First-principles data

Crystal  Symmetry  Theory  M_tot per f.u. [Bohr magnetons]
FeNb6P2  P-62m, No. 189  r2SCAN  0.00